Simulation summary

HSE06 run on Al3N2P (space group P3m1) finished: cell volume V (12 atoms) = 158.6 Å³
PBE run on L10 TaIr finished: unit cell volume (Z = 1) = 32.25 Å³
r²SCAN run on BaZnSi (space group P63/mmc) finished: unit cell volume = 161.4 Å³, number of formula units Z = 2
PET-OMAD-S (machine-learned potential) run on elemental lithium (Li) (space group Fm-3m) finished: cell volume V (4 atoms) = 80.89 Å³
PBEsol run on Cs2AcLaSe3S (space group Pm) finished: unit-cell volume = 282.3 Å³, number of formula units Z = 1
HSE06 run on C4H7BrINS2 (space group Cc) finished: unit-cell volume (Z = 4) = 1071 Å³
r²SCAN run on La2Ni4GeP3 (space group P4mm) finished: unit cell volume = 159.2 Å³, number of formula units Z = 1
HSE06 run on K2GeF6 (space group P-3m1) finished: cell volume V = 132.7 Å³, number of atoms in the cell = 9
r²SCAN run on TiFeAs (space group Pnma) finished: volume of the unit cell = 169.6 Å³, number of formula units Z = 4
PBE run on CuAu-ordered InGaP2 (space group P-4m2) finished: cell volume = 94.18 Å³, number of atoms in the cell = 4
PBEsol run on CrMo3C2N2 (space group P-3m1) (remark: doubtful) finished: volume of the conventional unit cell (8 atoms) = 75.94 Å³
SevenNet-l3i5 (machine-learned potential) run on Na2Ga2SeTe3 (space group C2) finished: unit-cell volume = 528.7 Å³, number of formula units Z = 2, volume per atom = 33.04 Å³